DFT results

Q: What does r2SCAN meta-GGA give for MoB2O6 [Ibam, No. 72]?
A: The E_form is -2.2 eV atom⁻¹.

Q: What does HSE06 hybrid DFT give for F-43m SiC(110) on F-43m BP(110) (remark: this method missed its lab check)?
A: The conduction band step from BP to SiC is -1.36 eV.